1. Cs6Pb2O5 (P-1): r2SCAN+rVV10 ΔE_hull 0.0 meV/atom, cohesive energy per atom 3.34 eV per atom, density 5.90 g/cc, formation energy with SOC -1.384 eV per atom
2. BaZnTeO5 (C2/c, No. 15): r2SCAN meta-GGA ΔE_hull 26 meV/atom, cohesive energy per atom 4.35 eV per atom, density 5.91 g/cc, formation energy with SOC -1.846 eV per atom
3. ZnV2O4 (P1): r2SCAN+U ΔE_hull 25 meV/atom, density 5.15 g/cc; vs experimental value: ZnV2O4 (spinel, Fd-3m): density = 5.16 g/cm³ (X-ray density)
4. HgZr2I4 (C2/m, No. 12): r2SCAN+rVV10 ΔE_hull 75 meV/atom, cohesive energy per atom 3.47 eV per atom, density 6.00 g/cc, formation energy with SOC -0.802 eV per atom